cubic Co3Se4
functional: GW (G₀W₀@r²SCAN)
quasiparticle renormalization factor Z at the VBM: 0.68
quasi-particle pole strength at the conduction band bottom: 0.67

CuMnVO4 (copper manganese vanadium oxide) [Cmcm]
functional: GW (G₀W₀@r²SCAN)
quasiparticle renormalization factor Z at the VBM: 0.62
quasi-particle pole strength at the conduction band bottom: 0.66